Computed values

## Sr2Ag3AuSn4 (P-4m2)
DFT (r2SCAN) results
energy above hull: 24 meV/atom
cohesive energy: 3.28 eV/atom
states at Fermi level: 0.38 per eV per atom
unenhanced Sommerfeld coefficient: 8.9 mJ/(mol K²)
density: 7.65 g/cm³
formation energy with spin-orbit coupling: -0.413 eV/atom

## K2Au2PuTe4 (C2/m)
r²SCAN+rVV10 results
energy above hull: 26 meV/atom
cohesive energy: 3.46 eV/atom
states at Fermi level: 0.40 per eV per atom
unenhanced Sommerfeld coefficient: 8.55 mJ/(mol K²)
density: 7.37 g/cm³
formation energy with spin-orbit coupling: -0.874 eV/atom

## Hf3Se (I-4)
DFT (r2SCAN) results
energy above hull: 77 meV/atom
cohesive energy: 6.03 eV/atom
states at Fermi level: 0.61 per eV per atom
unenhanced Sommerfeld coefficient: 5.80 mJ/(mol K²)
density: 12.78 g/cm³
formation energy with spin-orbit coupling: -0.623 eV/atom

## Sc2BiSe (R-3m)
DFT (r2SCAN) results
energy above hull: 53 meV/atom
cohesive energy: 4.51 eV/atom
states at Fermi level: 0.52 per eV per atom
unenhanced Sommerfeld coefficient: 4.92 mJ/(mol K²)
density: 6.66 g/cm³
formation energy with spin-orbit coupling: -1.277 eV/atom

## YMgCu (Pnma)
DFT (r2SCAN) results
energy above hull: 31 meV/atom
cohesive energy: 3.42 eV/atom
states at Fermi level: 0.64 per eV per atom
unenhanced Sommerfeld coefficient: 4.50 mJ/(mol K²)
density: 4.64 g/cm³

## SrCa3Rh (Pm-3m)
DFT (r2SCAN) results
energy above hull: 35 meV/atom
cohesive energy: 2.91 eV/atom
states at Fermi level: 0.73 per eV per atom
unenhanced Sommerfeld coefficient: 8.65 mJ/(mol K²)
density: 2.86 g/cm³

## MgRu5Al6 (Immm)
DFT (r2SCAN) results
energy above hull: 0.0 meV/atom
cohesive energy: 5.25 eV/atom
states at Fermi level: 0.22 per eV per atom
unenhanced Sommerfeld coefficient: 6.2 mJ/(mol K²)
density: 6.98 g/cm³

## BaTi8S16 (P-3m1)
r²SCAN+rVV10 results
energy above hull: 4 meV/atom
cohesive energy: 5.27 eV/atom
states at Fermi level: 0.43 per eV per atom
unenhanced Sommerfeld coefficient: 25.2 mJ/(mol K²)
density: 3.17 g/cm³

## Y2In5Sn (Pbam)
DFT (r2SCAN) results
energy above hull: 6 meV/atom
cohesive energy: 3.45 eV/atom
states at Fermi level: 0.34 per eV per atom
unenhanced Sommerfeld coefficient: 6.40 mJ/(mol K²)
density: 7.27 g/cm³
formation energy with spin-orbit coupling: -0.518 eV/atom

## Rb2Am3O6 (C2/m)
DFT (r2SCAN) results
energy above hull: 1 meV/atom
cohesive energy: 5.01 eV/atom
states at Fermi level: 0.34 per eV per atom
unenhanced Sommerfeld coefficient: 8.9 mJ/(mol K²)
density: 7.61 g/cm³
formation energy with spin-orbit coupling: -2.778 eV/atom

## BaRh2In2 (I4/mmm)
DFT (r2SCAN) results
energy above hull: 36 meV/atom
cohesive energy: 4.03 eV/atom
states at Fermi level: 0.24 per eV per atom
unenhanced Sommerfeld coefficient: 2.80 mJ/(mol K²)
density: 7.90 g/cm³

## NbVPd2 (P4/mmm)
DFT (r2SCAN) results
energy above hull: 83 meV/atom
cohesive energy: 5.08 eV/atom
states at Fermi level: 0.73 per eV per atom
unenhanced Sommerfeld coefficient: 6.92 mJ/(mol K²)
density: 9.69 g/cm³

## Mg3Rh2Pd (P4/mmm)
DFT (r2SCAN) results
energy above hull: 1 meV/atom
cohesive energy: 3.93 eV/atom
states at Fermi level: 0.35 per eV per atom
unenhanced Sommerfeld coefficient: 4.98 mJ/(mol K²)
density: 7.10 g/cm³

## Ba3Pd7Pt2 (R-3m)
DFT (r2SCAN) results
energy above hull: 57 meV/atom
cohesive energy: 4.36 eV/atom
states at Fermi level: 0.67 per eV per atom
unenhanced Sommerfeld coefficient: 19.0 mJ/(mol K²)
density: 10.44 g/cm³
formation energy with spin-orbit coupling: -0.505 eV/atom

## La5Rh3Ga2 (I213)
DFT (r2SCAN) results
energy above hull: 0.0 meV/atom
cohesive energy: 4.93 eV/atom
states at Fermi level: 1.08 per eV per atom
unenhanced Sommerfeld coefficient: 25.4 mJ/(mol K²)
density: 7.65 g/cm³

## ScSe (P63/mmc)
DFT (r2SCAN) results
energy above hull: 26 meV/atom
cohesive energy: 5.09 eV/atom
states at Fermi level: 0.58 per eV per atom
unenhanced Sommerfeld coefficient: 2.76 mJ/(mol K²)
density: 4.98 g/cm³

## Mg2TlIn (R-3m)
DFT (r2SCAN) results
energy above hull: 25 meV/atom
cohesive energy: 2.05 eV/atom
states at Fermi level: 0.34 per eV per atom
unenhanced Sommerfeld coefficient: 3.16 mJ/(mol K²)
density: 6.41 g/cm³
formation energy with spin-orbit coupling: -0.093 eV/atom

## CsTlTe2Se4 (I-42m)
r²SCAN+rVV10 results
energy above hull: 84 meV/atom
cohesive energy: 2.73 eV/atom
states at Fermi level: 0.22 per eV per atom
unenhanced Sommerfeld coefficient: 4.08 mJ/(mol K²)
density: 5.82 g/cm³
formation energy with spin-orbit coupling: -0.365 eV/atom

## ordered Sr0.5Ca0.5PtSn2 (Amm2)
DFT (r2SCAN) results
energy above hull: 24 meV/atom
cohesive energy: 4.30 eV/atom
states at Fermi level: 0.29 per eV per atom
unenhanced Sommerfeld coefficient: 2.76 mJ/(mol K²)
density: 8.54 g/cm³
formation energy with spin-orbit coupling: -0.752 eV/atom

## Rh3Ir2Pt (P4/mmm)
DFT (r2SCAN) results
energy above hull: 8 meV/atom
cohesive energy: 6.08 eV/atom
states at Fermi level: 1.12 per eV per atom
unenhanced Sommerfeld coefficient: 15.90 mJ/(mol K²)
density: 17.39 g/cm³
formation energy with spin-orbit coupling: -0.045 eV/atom

## LaPt2GaAl (P4/nmm)
DFT (r2SCAN) results
energy above hull: 0.0 meV/atom
cohesive energy: 5.49 eV/atom
states at Fermi level: 0.62 per eV per atom
unenhanced Sommerfeld coefficient: 7.25 mJ/(mol K²)
density: 10.63 g/cm³
formation energy with spin-orbit coupling: -1.126 eV/atom

## Ba2Ag2Au (C2/m)
DFT (r2SCAN) results
energy above hull: 31 meV/atom
cohesive energy: 3.11 eV/atom
states at Fermi level: 0.58 per eV per atom
unenhanced Sommerfeld coefficient: 6.90 mJ/(mol K²)
density: 7.11 g/cm³
formation energy with spin-orbit coupling: -0.456 eV/atom

## MnCu14Si (Amm2)
DFT (r2SCAN) results
energy above hull: 32 meV/atom
cohesive energy: 3.92 eV/atom
states at Fermi level: 0.32 per eV per atom
unenhanced Sommerfeld coefficient: 11.8 mJ/(mol K²)
density: 8.65 g/cm³

## Ti6AlAs2 (P-62m)
DFT (r2SCAN) results
energy above hull: 38 meV/atom
cohesive energy: 4.86 eV/atom
states at Fermi level: 0.36 per eV per atom
unenhanced Sommerfeld coefficient: 7.74 mJ/(mol K²)
density: 5.24 g/cm³